First-principles data

We ran PBEsol on In4As3Sb (Cm) and found that its cell volume is 476.6 Å³ and its number of formula units Z is 2. When GdCo2IrPt2 (Imma) is calculated with r²SCAN (remark: doubtful), the cell volume is 399.6 Å³, the number of atoms in the cell is 24 and the volume per atom is 16.65 Å³. We ran r²SCAN on Zn2SeS (R3m) and found that its unit cell volume (hexagonal axes) is 253.6 Å³ and its number of formula units Z is 3. When NbBi₃O₅ (P2₁/c) is calculated with r2SCAN+rVV10, the cell volume (Z = 8) is 1239 Å³. We ran CAM-B3LYP on AgAcOS (P4/nmm) and found that its unit cell volume is 165.5 Å³ and its number of atoms in the cell is 8. When Co₂Er₃Ge₄ (C2/m) is calculated with r²SCAN, the unit cell volume (Z = 2) is 327.6 Å³ and the volume per atom is 18.20 Å³. We ran r2SCAN+rVV10 on inverse perovskite InLa₃N and found that its unit cell volume (Z = 1) is 134.0 Å³. When Tl₂K₂CsH₅ (C2/m) is calculated with SevenNet-l3i5 (machine-learned potential) (remark: doubtful: it relaxed to a cell whose proportions differ from the given one's by over 8%), the conventional cell volume is 462.4 Å³ and the number of atoms in the cell is 20.